Calculated properties

compound	symmetry	theory	result	lab value
PtAcRbO3	C2/m	r2SCAN shifted to the HSE06 gap	static refractive index n(0) 2.13; ε∞ 4.52; index of refraction at 589 nm 2.21; long-wavelength birefringence 0.201; double refraction for 589 nm light 0.260; direct-transition absorption onset at α = 1 × 10⁴ cm⁻¹ 3.47 eV	-
SrBaH2Se	Cmcm	r2SCAN shifted to the HSE06 gap	static refractive index n(0) 2.05; ε∞ 4.19; index of refraction at 589 nm 2.14; long-wavelength birefringence 0.047; double refraction for 589 nm light 0.054; Abbe number (νd) 16	-
Na2Cr2USe6	C2/m	r2SCAN shifted to the HSE06 gap	static refractive index n(0) 2.57; ε∞ 6.61; index of refraction at 589 nm 2.82; long-wavelength birefringence 0.376; double refraction for 589 nm light 0.662; direct-transition absorption onset at α = 1 × 10⁴ cm⁻¹ 1.74 eV	-
SnCrGeO6	P42nm	r2SCAN+U shifted to the HSE06 gap	static refractive index n(0) 2.28; ε∞ 5.19; index of refraction at 589 nm 2.61; long-wavelength birefringence 0.041; double refraction for 589 nm light 0.038; direct-transition absorption onset at α = 1 × 10⁴ cm⁻¹ 2.06 eV	-
PuBaKO4	I4mm	r2SCAN shifted to the HSE06 gap	static refractive index n(0) 1.94; ε∞ 3.75; index of refraction at 589 nm 1.99; long-wavelength birefringence 0.131; double refraction for 589 nm light 0.138; Abbe number (νd) 21	-
NaTaS6	Cc	r2SCAN shifted to the HSE06 gap	static refractive index n(0) 2.52; ε∞ 6.34; index of refraction at 589 nm 2.70; long-wavelength birefringence 0.167; double refraction for 589 nm light 0.173; Abbe number (νd) 9.6	-
C10H8CdCl4N2	P21/c	r2SCAN+rVV10 shifted to the HSE06 gap	static refractive index n(0) 1.80; ε∞ 3.26; index of refraction at 589 nm 1.84; long-wavelength birefringence 0.315; double refraction for 589 nm light 0.348; Abbe number (νd) 28	-
Sr2SeO5	I4mm	r2SCAN shifted to the HSE06 gap	static refractive index n(0) 1.78; ε∞ 3.16; index of refraction at 589 nm 1.80; long-wavelength birefringence 0.075; double refraction for 589 nm light 0.084; Abbe number (νd) 44	-
MnGeOSe	P21/c	r2SCAN shifted to the HSE06 gap	static refractive index n(0) 2.77; ε∞ 7.66; index of refraction at 589 nm 3.22; long-wavelength birefringence 0.267; double refraction for 589 nm light 0.520; direct-transition absorption onset at α = 1 × 10⁴ cm⁻¹ 2.20 eV	-
Mo3Ca2O8	P63mc	r2SCAN+U shifted to the HSE06 gap	static refractive index n(0) 2.15; ε∞ 4.60; index of refraction at 589 nm 2.27; long-wavelength birefringence 0.276; double refraction for 589 nm light 0.424; direct-transition absorption onset at α = 1 × 10⁴ cm⁻¹ 1.86 eV	-
Cs5LiAs2	P63/mmc	r2SCAN+rVV10 shifted to the HSE06 gap	static refractive index n(0) 2.51; ε∞ 6.31; index of refraction at 589 nm 2.60; long-wavelength birefringence 0.009; double refraction for 589 nm light 0.626; direct-transition absorption onset at α = 1 × 10⁴ cm⁻¹ 1.38 eV	-
double perovskite BiKCs2F6	-	r2SCAN shifted to the HSE06 gap + SOC	static refractive index n(0) 1.57; ε∞ 2.45; index of refraction at 589 nm 1.59; Abbe number (νd) 41; direct-transition absorption onset at α = 1 × 10⁴ cm⁻¹ 5.43 eV; theoretical blueshift of the absorption onset from the bandgap 0.09 eV	-
KPSe2S	Immm	r2SCAN+rVV10 shifted to the HSE06 gap	static refractive index n(0) 2.27; ε∞ 5.13; index of refraction at 589 nm 2.47; long-wavelength birefringence 0.378; double refraction for 589 nm light 0.549; direct-transition absorption onset at α = 1 × 10⁴ cm⁻¹ 2.21 eV	-
Ni2TlRb2F7	I4/mmm	r2SCAN+U shifted to the HSE06 gap	static refractive index n(0) 1.63; ε∞ 2.66; index of refraction at 589 nm 1.65; long-wavelength birefringence 0.006; double refraction for 589 nm light 0.008; Abbe number (νd) 48	-
PaFeSi2O8	I-4m2	r2SCAN+U shifted to the HSE06 gap	static refractive index n(0) 2.02; ε∞ 4.07; index of refraction at 589 nm 2.09; long-wavelength birefringence 0.044; double refraction for 589 nm light 0.048; Abbe number (νd) 18	-
PdCoZnO4	Imma	r2SCAN+U shifted to the HSE06 gap	static refractive index n(0) 2.69; ε∞ 7.21; index of refraction at 589 nm 2.72; long-wavelength birefringence 0.190; double refraction for 589 nm light 0.176; direct-transition absorption onset at α = 1 × 10⁴ cm⁻¹ 1.28 eV	-
BaTlSBr	R3m	r2SCAN+rVV10 shifted to the HSE06 gap	static refractive index n(0) 2.16; ε∞ 4.67; index of refraction at 589 nm 2.27; long-wavelength birefringence 0.017; double refraction for 589 nm light 0.024; Abbe number (νd) 14	-
ZrSc2Cs2Se6	C2/m	r2SCAN+rVV10 shifted to the HSE06 gap	static refractive index n(0) 2.48; ε∞ 6.15; index of refraction at 589 nm 2.80; long-wavelength birefringence 0.232; double refraction for 589 nm light 0.442; direct-transition absorption onset at α = 1 × 10⁴ cm⁻¹ 2.56 eV	-
PbS2O3	Pbca	r2SCAN shifted to the HSE06 gap + SOC	static refractive index n(0) 2.14; ε∞ 4.60; index of refraction at 589 nm 2.22; long-wavelength birefringence 0.099; double refraction for 589 nm light 0.115; Abbe number (νd) 20	-
HfNa2Si2O7	P-1	r2SCAN shifted to the HSE06 gap	static refractive index n(0) 1.66; ε∞ 2.75; index of refraction at 589 nm 1.68; long-wavelength birefringence 0.030; double refraction for 589 nm light 0.032; Abbe number (νd) 59	-
TlCsGeSeS2	C2/m	r2SCAN+rVV10 shifted to the HSE06 gap	static refractive index n(0) 2.33; ε∞ 5.41; index of refraction at 589 nm 2.50; long-wavelength birefringence 0.158; double refraction for 589 nm light 0.181; direct-transition absorption onset at α = 1 × 10⁴ cm⁻¹ 2.84 eV	-
CaMgSi2O6	C2/c	r2SCAN shifted to the HSE06 gap	static refractive index n(0) 1.60; ε∞ 2.55; index of refraction at 589 nm 1.61; long-wavelength birefringence 0.022; double refraction for 589 nm light 0.022; Abbe number (νd) 72	refractive index 1.67 (diopside, at 589 nm, single listed index), size of the birefringence 0.031 (diopside, at 589 nm)
TbBrCl2	C2/m	r2SCAN+rVV10 shifted to the HSE06 gap	static refractive index n(0) 1.78; ε∞ 3.18; index of refraction at 589 nm 1.82; long-wavelength birefringence 0.050; double refraction for 589 nm light 0.056; Abbe number (νd) 33	-
ZnCuF4	I-4	r2SCAN shifted to the HSE06 gap	static refractive index n(0) 1.44; ε∞ 2.06; index of refraction at 589 nm 1.44; long-wavelength birefringence 0.064; double refraction for 589 nm light 0.068; Abbe number (νd) 68	-
V2Ca4O9	P-3c1	r2SCAN shifted to the HSE06 gap	static refractive index n(0) 2.12; ε∞ 4.48; index of refraction at 589 nm 2.20; long-wavelength birefringence 0.065; double refraction for 589 nm light 0.074; Abbe number (νd) 17	-
Cs8O3Cl2	C2/m	r2SCAN+rVV10 shifted to the HSE06 gap	static refractive index n(0) 1.75; ε∞ 3.06; index of refraction at 589 nm 1.82; long-wavelength birefringence 0.049; double refraction for 589 nm light 0.068; direct-transition absorption onset at α = 1 × 10⁴ cm⁻¹ 2.74 eV	-
Bi2HgK4	R-3m	r2SCAN+rVV10 shifted to the HSE06 gap	static refractive index n(0) 2.61; ε∞ 6.83; index of refraction at 589 nm 4.11; long-wavelength birefringence 0.946; double refraction for 589 nm light 3.588; direct-transition absorption onset at α = 1 × 10⁴ cm⁻¹ 1.49 eV	-
weberite-type FeZnAg2F7	-	r2SCAN+U shifted to the HSE06 gap	static refractive index n(0) 1.64; ε∞ 2.69; index of refraction at 589 nm 1.68; long-wavelength birefringence 0.021; double refraction for 589 nm light 0.032; Abbe number (νd) 16	-
C6H6ClNO2	P21/m	r2SCAN+rVV10 shifted to the HSE06 gap	static refractive index n(0) 1.73; ε∞ 2.98; index of refraction at 589 nm 1.77; long-wavelength birefringence 0.370; double refraction for 589 nm light 0.411; Abbe number (νd) 25	-
V2AmCr2La3O12	P2	r2SCAN+U shifted to the HSE06 gap	static refractive index n(0) 2.31; ε∞ 5.32; index of refraction at 589 nm 2.37; long-wavelength birefringence 0.122; double refraction for 589 nm light 0.629; direct-transition absorption onset at α = 1 × 10⁴ cm⁻¹ 1.99 eV	-
FeLi7O5F	P1	r2SCAN+U shifted to the HSE06 gap	static refractive index n(0) 1.82; ε∞ 3.29; index of refraction at 589 nm 2.05; long-wavelength birefringence 0.135; double refraction for 589 nm light 0.234; direct-transition absorption onset at α = 1 × 10⁴ cm⁻¹ 2.28 eV	-
(H3O)LiSO4	Pna21	r2SCAN shifted to the HSE06 gap	static refractive index n(0) 1.51; ε∞ 2.28; index of refraction at 589 nm 1.52; long-wavelength birefringence 0.040; double refraction for 589 nm light 0.041; Abbe number (νd) 88	-